First-principles data

r2SCAN+rVV10 predicts that orthorhombic Ba2LuInSe5 [Cmc21, no. 36] has an energy of the nonpolar reference structure relative to the polar phase of 85.5 meV per atom.
r²SCAN gives hexagonal Sc2Fe3Ru [P63/mmc, no. 194] an ε2 at 0.5 eV excluding the intraband (Drude) term of 63, an ε2 at 0.75 eV excluding the intraband (Drude) term of 58, an ε2 at 1 eV excluding the intraband (Drude) term of 45, an ε2 at 1.25 eV excluding the intraband (Drude) term of 39, an ε2 at 1.5 eV excluding the intraband (Drude) term of 36 and an ε2 at 2 eV excluding the intraband (Drude) term of 20.
r²SCAN gives hexagonal Co2PdPt [P-6m2, no. 187] a maximum atomic magnetic moment μ_max of 2.16 μB, a magnetic polarization J of 1.02 T, an abs(P(EF)) of 68 % and an E(lowest non-FM order) − E(FM) of 148 meV per magnetic atom.
SevenNet-0 (machine-learned potential) gives MoCu3 [Pmmn] a lowest optical-branch frequency at the BZ center (negative for an imaginary mode) of 72.83 cm^-1.
r2SCAN+SOC predicts that orthorhombic Hg3Te2S [Cmc21, no. 36] (remark: The undoped crystal's own electrons and holes change the coefficient by 10 μV/K or more up to 10¹⁹ per cm³ at 300 K, up to 10²⁰ at 600 K and up to 10²⁰ at 900 K, and the second set's often at heavier doping and lower temperature too. Those values, of which some even have their sign reversed, hang on the gap, and on giving electrons and holes the same relaxation time. r2SCAN usually makes a gap too narrow) has a σ/τ at zero doping and T = 300 K of 0.64 ×10¹⁸ per Ω m s, a σ/τ at zero doping and T = 600 K of 1.8 ×10¹⁸ per Ω m s and a σ/τ at zero doping and T = 900 K of 3.2 ×10¹⁸ per Ω m s.
r2SCAN+D3(BJ) gives triclinic C6H8F4Hg2N2 [P-1, no. 2] (remark: doubtful) a directionally averaged hole effective mass (harmonic mean) of 1.795 m0.
r2SCAN+rVV10 predicts that trigonal Rb3AgCu2Cl8 [P-3m1, no. 164] has a total magnetic moment per atom of 0.0 μB per atom.
r²SCAN gives Li2Sn2BrCl5 [P1] a lowest optical-branch frequency at the BZ center (negative for an imaginary mode) of 41.01 cm^-1.
r²SCAN gives Na3Nb12O31 [Pm] a maximum atomic magnetic moment μ_max of 0.18 μB, a magnetic polarization J of 0.00 T and an E(lowest non-FM order) − E(FM) of -76 meV per magnetic atom.
r2SCAN+rVV10 predicts that trigonal WMo3Te2Se6 [P3m1, no. 156] has a C11 of 175 GPa, a C12 of 40.9 GPa, a C13 of 11.4 GPa, a C33 of 47.7 GPa, a C44 of 16.2 GPa and a C14 of 0.0 GPa.
r²SCAN gives Nb2SnC MAX phase [P63/mmc] (remark: without LO-TO splitting) a highest Γ-point phonon frequency of 622 cm^-1.
r2SCAN+rVV10 gives amorphous Si0.82Al0.18O0.378N1.021 (remark: a learned potential made the glass) an average Born effective charge of Al of 2.80 e, an average Born effective charge of N of -2.34 e, an average Born effective charge of O of -1.97 e and an average Born effective charge of Si of 3.22 e.
r²SCAN gives rhombohedral ordered Cd0.6Mg0.4Te [R3m, no. 160] (under biaxial strain of +2.4% in the (0001) plane, other dimensions fixed) a directionally averaged hole effective mass (harmonic mean) of 0.316 m0, an energy difference ΔE with respect to the unstrained lattice of 10.35 meV per atom and an average of the two in-plane principal stresses (tension taken as positive) of 2.002 GPa.
r2SCAN+U gives tetragonal LiNi6O6F [I4/mmm, no. 139] a Ni 3d electron count per atom (filled states) of 8.2, a VBM-referenced center of mass of the occupied Ni 3d partial DOS of -2.67 eV, an O 2p electron count per atom (filled states) of 5.3, a VBM-referenced center of mass of the occupied O 2p partial DOS of -3.14 eV, a F 2p electron count per atom (filled states) of 5.8 and a VBM-referenced center of mass of the occupied F 2p partial DOS of -5.47 eV.
HSE gives Ni3Rh3S8 [R-3m] a largest magnitude of the magnetisation integrated over one Ni-centred atomic sphere of 1.32 μB.
r²SCAN gives hexagonal Cs3B6H12S4Br [P63mc, no. 186] (remark: signs depend on the cell's orientation) a linear electro-optic coefficient r33 of 0.46 pm/V, a linear electro-optic coefficient r13 of -0.25 pm/V and a linear electro-optic coefficient r51 of -0.11 pm/V.